Calculated properties

tetragonal Hg2TeSe in P-4m2; vdW-DF3-opt1; unit cell volume: 129.2 Å³; number of formula units Z: 1
orthorhombic CdHgS2 in Fdd2; r2SCAN; unit cell volume: 825.6 Å³; number of formula units Z: 8; volume per atom: 25.80 Å³
orthorhombic ErTiFe11 in Imm2; PBE; unit cell volume (Z = 2): 335.4 Å³
Sc6MgIn5 in Immm; r2SCAN; unit cell volume (Z = 2): 535.2 Å³; volume per atom: 22.30 Å³
monoclinic Cs2NaAu2 in C2/c; r2SCAN; unit cell volume (20 atoms): 766.4 Å³
trigonal ordered Si0.5Ge0.5 in P3m1; PBE; unit cell volume (6 atoms): 132.5 Å³
hexagonal ErNiIn in P-62m; r2SCAN; unit cell volume (9 atoms): 174.7 Å³
tetragonal LaPtZnAl2 in I4mm; r²SCAN+D3(BJ)-ATM; unit cell volume (Z = 2): 196.1 Å³
Y6Al2N in Fm-3m; r2SCAN; unit cell volume (36 atoms): 885.5 Å³
trigonal Sn5SiC6 in P31m; SevenNet-l3i5 (machine-learned potential); unit cell volume: 181.0 Å³; number of formula units Z: 1
trigonal Fe3Cr5S12 in P3; r2SCAN; unit cell volume: 348.4 Å³; number of formula units Z: 1
FeAu2In in Pmmm; r2SCAN; unit cell volume (4 atoms): 68.84 Å³
tetragonal Bi2O2Se in I4/mmm; LDA; unit cell volume: 177.5 Å³; number of formula units Z: 2
orthorhombic AlB3N4 in Imm2; r²SCAN+rVV10; unit cell volume: 157.8 Å³; number of formula units Z: 2
monoclinic Sr2PtPd3As4 in Cm; PBE; unit cell volume (20 atoms): 413.9 Å³; volume per atom: 20.69 Å³
cubic CaSrTi2O6 in Fm-3m; rigid-ion Morse (force field); unit cell volume: 469.7 Å³; number of formula units Z: 4
tetragonal CoNi4 in I4/mmm; r2SCAN; unit cell volume: 105.3 Å³; number of atoms in the cell: 10
TaNb2V3N6 in P31m; LDA; unit cell volume: 137.3 Å³; number of formula units Z: 1
PtNiB2 in Pmn21; vdW-DF3-opt1; unit cell volume: 76.99 Å³; number of atoms in the cell: 8
tetragonal LuYPd2Bi2 in P-4m2; r²SCAN+rVV10; unit cell volume: 144.8 Å³; number of formula units Z: 1; volume per atom: 24.14 Å³
rhombohedral ordered In0.5Al0.5P in R3m; GFN1-xTB (tight binding); unit cell volume (hexagonal axes): 573.3 Å³; number of atoms in the cell: 24; volume per atom: 23.89 Å³
tetragonal HfScCu in P4/nmm; vdW-DF2; unit cell volume (Z = 2): 121.4 Å³
tetragonal Zn4Cu in I4/mmm; BEEF-vdW; unit cell volume (10 atoms): 147.0 Å³
K2CdSnS4 in I-42m; r2SCAN; unit cell volume (16 atoms): 411.7 Å³
Pd3Se in Cmcm; r2SCAN; unit cell volume: 255.7 Å³; number of atoms in the cell: 16; volume per atom: 15.98 Å³
SiSSe in P3m1; PBE+D3(BJ); unit cell volume: 57.86 Å³; number of atoms in the cell: 3
InGaAsSb in P4/mmm; r2SCAN; unit cell volume: 94.56 Å³; number of formula units Z: 1; volume per atom: 23.64 Å³
cubic MgNbIrCu in F-43m; r2SCAN; unit cell volume: 243.5 Å³; number of atoms in the cell: 16
LaNi3Cu2 in P6/mmm; PBEsol; unit cell volume: 84.96 Å³; number of formula units Z: 1
SnSi3O8 in P-4; rigid-ion Morse (force field) (remark: doubtful); unit cell volume: 235.2 Å³; number of formula units Z: 1
rhombohedral Sr3TeO6 in R-3; r2SCAN; unit cell volume (hexagonal axes, Z = 3): 450.0 Å³
trigonal CdZnTe2 in P3m1; PBEsol; unit cell volume: 124.3 Å³; number of formula units Z: 1